{"compound": "Rh6PdCu", "space_group": "C2/m", "system": "C2/m order with 83% unlike pairs", "method": "PET-OMAD-S (machine-learned potential)", "relative energy vs. the C2/m ordering with 50% heteroatomic pairs [meV/atom]": -1.326}